Calculated properties

crystal	space group	functional	remark	result
Mn6Ru2C	#139	r2SCAN	-	site magnetic moment (max.) 3.95 Bohr magnetons; magnetic polarization J 0.59 T; absolute value of the spin polarization at E_F 11 %; energy by which FM order is favored over the best competing order -366 meV per magnetic atom
BaSrZrNbO6	#99	r2SCAN	-	site magnetic moment (max.) 0.25 Bohr magnetons; magnetic polarization J 0.00 T; absolute value of the spin polarization at E_F 0.00 %; energy by which FM order is favored over the best competing order -14 meV per magnetic atom
RbY21Ni14Si14Cl14	#147	r2SCAN+rVV10	the magnetic order is undecided	site magnetic moment (max.) 0.09 Bohr magnetons; magnetic polarization J 0.01 T; absolute value of the spin polarization at E_F 14 %; energy by which FM order is favored over the best competing order 2 meV per magnetic atom
La12V6Sn	R-3	r2SCAN	-	site magnetic moment (max.) 2.43 Bohr magnetons; magnetic polarization J 0.00 T; absolute value of the spin polarization at E_F 0.00 %; energy by which FM order is favored over the best competing order -194 meV per magnetic atom
InVTe3	#166	HSE06+D3	-	site magnetic moment (max.) 2.59 Bohr magnetons; magnetic polarization J 0.00 T; energy by which FM order is favored over the best competing order -16 meV per magnetic atom
Sr3GeV2O9	#164	r2SCAN	-	site magnetic moment (max.) 0.82 Bohr magnetons; magnetic polarization J 0.14 T; absolute value of the spin polarization at E_F 100 %; energy by which FM order is favored over the best competing order 5.7 meV per magnetic atom
La2Co2Rh3B4	Fmmm	r2SCAN	the magnetic order is undecided	site magnetic moment (max.) 0.24 Bohr magnetons; magnetic polarization J 0.00 T; absolute value of the spin polarization at E_F 0.00 %; energy by which FM order is favored over the best competing order -2 meV per magnetic atom
Li5Mn3Fe2N5	#31	LDA	the magnetic order is undecided	site magnetic moment (max.) 0.72 Bohr magnetons; magnetic polarization J 0.16 T; absolute value of the spin polarization at E_F 15 %; energy by which FM order is favored over the best competing order 2 meV per magnetic atom
FeIn2Th4RuAs2O10	#115	r2SCANh	the magnetic order is undecided	site magnetic moment (max.) 2.79 Bohr magnetons; magnetic polarization J 0.00 T
MgTi2O4	I41/a	r2SCAN+U	-	site magnetic moment (max.) 0.66 Bohr magnetons; magnetic polarization J 0.00 T; energy by which FM order is favored over the best competing order -10 meV per magnetic atom
TiTaO3	#1	r2SCAN+U	-	site magnetic moment (max.) 0.87 Bohr magnetons; magnetic polarization J 0.01 T; absolute value of the spin polarization at E_F 10 %
Ti4Zn2O	#12	r2SCAN	-	site magnetic moment (max.) 0.42 Bohr magnetons; magnetic polarization J 0.00 T; absolute value of the spin polarization at E_F 0.00 %; energy by which FM order is favored over the best competing order -12 meV per magnetic atom